{"compound": "La2ThO", "space_group": "P4/nmm", "method": "r²SCAN+rVV10", "formation energy from the elements [eV atom⁻¹]": -1.51}
{"compound": "ZrTaNbMoS8", "space_group": "Cm", "system": "1 + 1 superlattice", "method": "r²SCAN+D3(BJ)", "formation energy from the elements [eV atom⁻¹]": -1.25}
{"compound": "Fr6BaCl8", "space_group": "Fm-3m", "method": "r²SCAN+rVV10", "formation energy from the elements [eV atom⁻¹]": -2.35}
{"compound": "tetragonal EuIr2Si2", "space_group": "I4/mmm", "method": "r²SCAN+D3", "formation energy from the elements [eV atom⁻¹]": -1.08}
{"compound": "PdPt3S4", "space_group": "C2/m", "method": "optB88-vdW", "remark": "doubtful: it includes the strain energy of another functional's geometry", "formation energy from the elements [eV atom⁻¹]": -0.19}
{"compound": "triclinic C35H24N2O14Rh2", "space_group": "P-1", "method": "r²SCAN+rVV10", "formation energy from the elements [eV atom⁻¹]": -0.36}
{"compound": "monoclinic PtPd3Ge4", "space_group": "Pm", "method": "r2SCAN", "formation energy from the elements [eV atom⁻¹]": -0.45}
{"compound": "orthorhombic LiNdTe5Se", "space_group": "Pmmn", "method": "vdW-DF3-opt2", "formation energy from the elements [eV atom⁻¹]": -0.73}
{"compound": "rhombohedral PZO (PbZrO3)", "space_group": "R-3", "method": "PBEsol", "formation energy from the elements [eV atom⁻¹]": -2.49}
{"compound": "rhombohedral Ba2Pd6SiAs", "space_group": "R-3m", "method": "PBEsol", "formation energy from the elements [eV atom⁻¹]": -0.68}
{"compound": "Sc2IrAu", "space_group": "P4/mmm", "method": "r2SCAN", "formation energy from the elements [eV atom⁻¹]": -0.94}
{"compound": "orthorhombic RhB2", "space_group": "Pmmn", "method": "r2SCAN", "formation energy from the elements [eV atom⁻¹]": -0.11}
{"compound": "tetragonal Zr9S2", "space_group": "I4_1/amd", "method": "r2SCAN", "formation energy from the elements [eV atom⁻¹]": -0.69}
{"compound": "trigonal LaScNpO6", "space_group": "P-31c", "method": "r²SCAN+U", "formation energy from the elements [eV atom⁻¹]": -3.49}
{"compound": "tetragonal La10Se19", "space_group": "P4_2/n", "method": "r²SCAN+rVV10", "formation energy from the elements [eV atom⁻¹]": -2.10}
{"compound": "orthorhombic ordered Zr0.75Hf0.25N", "space_group": "Pmm2", "method": "mBEEF", "remark": "doubtful: it includes the strain energy of another functional's geometry", "formation energy from the elements [eV atom⁻¹]": -1.81}
{"compound": "trigonal lanthanum lutetium oxide (LaLuO3)", "space_group": "P3m1", "method": "r2SCAN", "formation energy from the elements [eV atom⁻¹]": -3.74}
{"compound": "UTaC2", "space_group": "R-3m", "system": "no spin", "method": "r2SCAN", "formation energy from the elements [eV atom⁻¹]": -0.57}
{"compound": "monoclinic HfTi2Ni3PdAs4", "space_group": "Pm", "method": "r2SCAN", "formation energy from the elements [eV atom⁻¹]": -0.75}
{"compound": "tetragonal Cr5B3", "space_group": "I4/mcm", "observed": "formation enthalpy = -248.9 kJ/mol, or -0.3225 eV/atom (tetragonal, 298 K)", "method": "optB86b-vdW", "formation energy from the elements [eV atom⁻¹]": -0.43}
{"compound": "hexagonal Hf2CdC", "space_group": "P6_3/mmc", "method": "r2SCAN", "formation energy from the elements [eV atom⁻¹]": -0.63}
{"compound": "orthorhombic SiCO4", "space_group": "Pmn2_1", "method": "r²SCAN+rVV10", "formation energy from the elements [eV atom⁻¹]": -2.19}
{"compound": "orthorhombic CaSc3Se4", "space_group": "Cmmm", "method": "r2SCAN", "formation energy from the elements [eV atom⁻¹]": -1.90}
{"compound": "FeRhIr", "space_group": "I4mm", "method": "r2SCAN", "formation energy from the elements [eV atom⁻¹]": -0.08}
{"compound": "rhombohedral RaThAs2", "space_group": "R-3m", "method": "r²SCAN+rVV10", "formation energy from the elements [eV atom⁻¹]": -1.49}
{"compound": "monoclinic Tl3Sc2InTe6", "space_group": "C2/m", "method": "r²SCAN+rVV10", "formation energy from the elements [eV atom⁻¹]": -0.83}
{"compound": "monoclinic Y7ScO4", "space_group": "C2", "method": "PBEsol", "formation energy from the elements [eV atom⁻¹]": -1.99}
{"compound": "tetragonal ordered K0.5Rb0.5AlSi", "space_group": "P4mm", "method": "PBEsol", "formation energy from the elements [eV atom⁻¹]": -0.10}
{"compound": "rhombohedral CaY2ZrO6", "space_group": "R3", "method": "SCAN+rVV10", "remark": "doubtful: it includes the strain energy of another functional's geometry", "formation energy from the elements [eV atom⁻¹]": -3.82}
{"compound": "tetragonal Sc5Co4In", "space_group": "P4/mmm", "method": "mBEEF", "remark": "doubtful: it includes the strain energy of another functional's geometry", "formation energy from the elements [eV atom⁻¹]": -0.45}
{"compound": "monoclinic molybdenum(V) sulfide (Mo2S5)", "space_group": "Cm", "method": "r²SCAN+rVV10", "formation energy from the elements [eV atom⁻¹]": -0.83}
{"compound": "PrPdAl", "space_group": "P-62m", "method": "r2SCAN", "formation energy from the elements [eV atom⁻¹]": -0.81}